[r²SCAN] Y₂Pd₆Sn (P3̄m1): Vzz at the Sn nucleus = -13.0 ×10²¹ V/m², quadrupole asymmetry parameter for tin = 0.00
[r²SCAN+rVV10] double perovskite Cs₂NaYbCl₆: Vzz at the Cs nucleus = -0.119 ×10²¹ V/m², quadrupole asymmetry parameter for cesium = 0.00, magnitude of the Cs quadrupole coupling constant = 0.0099 MHz, highest pure quadrupole resonance frequency of cesium = 0.0021 MHz, Vzz at the Na nucleus = -0.007 ×10²¹ V/m², quadrupole asymmetry parameter for sodium = 0.00
[r²SCAN] Ag₃OsBr₂F₆ (C2/m): Vzz at the Br nucleus = 15.7 ×10²¹ V/m², quadrupole asymmetry parameter for bromine = 0.68, magnitude of the Br quadrupole coupling constant = 117 MHz, highest pure quadrupole resonance frequency of bromine = 62.9 MHz
[r²SCAN] Na4SnCl6 (Cmcm): Vzz at the Sn nucleus = 6.81 ×10²¹ V/m², quadrupole asymmetry parameter for tin = 0.59
[r²SCAN] Nb₄AuGeC₂ (P6̄m2): Vzz at the Ge nucleus = -15.5 ×10²¹ V/m², quadrupole asymmetry parameter for germanium = 0.00, magnitude of the Ge quadrupole coupling constant = 73.4 MHz, highest pure quadrupole resonance frequency of germanium = 12.2 MHz, quadrupole asymmetry parameter for carbon = 0.00
[r²SCAN] CaCu8As4 (I4/m): Vzz at the Ca nucleus = -0.76 ×10²¹ V/m², quadrupole asymmetry parameter for calcium = 0.00, magnitude of the Ca quadrupole coupling constant = 0.746 MHz, highest pure quadrupole resonance frequency of calcium = 0.160 MHz, Vzz at the As nucleus = -3.87 ×10²¹ V/m², quadrupole asymmetry parameter for arsenic = 0.12
[r²SCAN] Na3As-type trilithium phosphide: Vzz at the P nucleus = 1.23 ×10²¹ V/m², quadrupole asymmetry parameter for phosphorus = 0.00
[r²SCAN] NbCoRu (C2/m): Vzz at the Nb nucleus = 1.16 ×10²¹ V/m², quadrupole asymmetry parameter for niobium = 0.70, magnitude of the Nb quadrupole coupling constant = 9.01 MHz, highest pure quadrupole resonance frequency of niobium = 1.44 MHz, Vzz at the Co nucleus = -2.88 ×10²¹ V/m², quadrupole asymmetry parameter for cobalt = 0.88